We ran r²SCAN+U on Y₃FeO₆ in Cmc2₁ (remark: not an altermagnet) and found that its spin polarisation of a current along its best direction is 0.00 %, its largest altermagnetic splitting is 0.00 eV and its mean altermagnetic splitting is 0.000 eV.
We ran DFT-r2SCAN on manganese mononitride (MnN) in F4̄3m (remark: not an altermagnet) and found that its spin polarisation of a current along its best direction is 0.00 %, its largest altermagnetic splitting is 0.00 eV and its mean altermagnetic splitting is 0.000 eV.
We ran r²SCAN+U on TiTcO₄ in P2₁/c (remark: not an altermagnet) and found that its spin polarisation of a current along its best direction is 0.00 %, its largest altermagnetic splitting is 0.00 eV and its mean altermagnetic splitting is 0.000 eV.